Calculations on Nb2OF5 (I4/mmm, tetragonal) with DFT-r2SCAN yield a calculated energy band gap of 0.0 eV.

Calculations on Cu2HfGa (P63/mmc, hexagonal) with DFT-r2SCAN yield an interband ε_2 at 0.5 eV of 15, an interband ε_2 at 0.75 eV of 17, an interband ε_2 at 1 eV of 16, an interband ε_2 at 1.25 eV of 19, an interband ε_2 at 1.5 eV of 22 and an interband ε_2 at 2 eV of 22.

With DFT-r2SCAN, we obtain for TlRuSbO6 (P312, trigonal) a density of states at the Fermi level with spin-orbit coupling of 0.16 per eV per atom.

Calculations on YMgFe (Cmcm, orthorhombic) with DFT-r2SCAN yield a net magnetic moment μ of 0.0 μ_B/atom.